Simulation summary

| Compound | Space group | System | Functional | Calculated bandgap [eV] | measured |
|---|---|---|---|---|---|
| L12 FeNi3 | Pm-3m | - | DFT (r2SCAN) | 0.00 | - |
| NiS6F2 | #12 | - | r²SCAN+rVV10 | 1.34 | - |
| RhF4 (rhodium fluoride) | #14 | - | r²SCAN+rVV10 | 0.22 | - |
| B6P | #166 | at the r2SCAN geometry | LC-ωPBE | 7.76 | band gap 3.3 eV (300 K, indirect) |